DFT-r2SCAN run on Ga2Si in I41/amd finished: volume of the unit cell = 408.5 Å³, number of atoms in the cell = 24, volume per atom = 17.02 Å³
DFT-r2SCAN run on Zr₂ZnGa₅ in I4̄m2, no. 119 finished: volume of the unit cell (16 atoms) = 271.7 Å³, volume per atom = 16.98 Å³
r2SCAN+D4 run on Rb₂CdCl₂Br₂ in I4/mmm, no. 139 finished: volume of the unit cell = 461.1 Å³, number of formula units Z = 2
DFT-PBEsol run on YLu₃O₆ in R3, no. 146 finished: volume of the unit cell (hexagonal axes) = 408.7 Å³, number of atoms in the cell = 30